Q: What does r2SCAN+rVV10 give for HgMg2Te3 (space group Pnnm)?
A: The unit cell volume is 822.0 Å³ and the number of formula units Z is 4.

Q: What does DFT-PBE give for NbMoC2 (space group P63/mmc)?
A: The unit cell volume is 86.24 Å³, the number of formula units Z is 2 and the volume per atom is 10.78 Å³.

Task: estimate the r2SCAN+rVV10 result for Bi2Te (space group I41/amd).
Answer: unit cell volume (Z = 4) 417.0 Å³

Q: What does r2SCAN+rVV10 give for CeS4Tl2U (space group P2/m)?
A: The conventional cell volume is 221.1 Å³, the number of atoms in the cell is 8 and the volume per atom is 27.64 Å³.

Q: What does r2SCAN+rVV10 give for InI (space group Pm-3m)?
A: The unit cell volume is 72.04 Å³ and the number of formula units Z is 1.

Task: estimate the revPBE result for rock-salt CaTe.
Answer: unit-cell volume (8 atoms) 272.1 Å³ and volume per atom 34.01 Å³

Q: What does DFT-r2SCAN give for Bi2Ti (space group Fddd)?
A: The cell volume V (Z = 16) is 1166 Å³ and the volume per atom is 24.30 Å³.

Q: What does DFT (LDA) give for alpha-As?
A: The volume of the unit cell (hexagonal axes) is 122.5 Å³ and the number of atoms in the cell is 6.

Q: What does DFT-r2SCAN give for ordered Cs0.5K0.5ZnSb0.5P0.5 (space group C2/m)?
A: The cell volume (24 atoms) is 719.4 Å³ and the volume per atom is 29.98 Å³.

Q: What does DFT-r2SCAN give for C3Ti4 (space group Pm-3m)?
A: The unit cell volume is 79.73 Å³ and the number of formula units Z is 1.

Task: estimate the DFT (LDA) result for PdSi2Ti (space group P4/mmm).
Answer: cell volume V (4 atoms) 54.32 Å³

Task: estimate the DFT-r2SCAN result for Ru5Si2SnY2 (space group P4/mbm).
Answer: unit cell volume 327.8 Å³ and number of formula units Z 2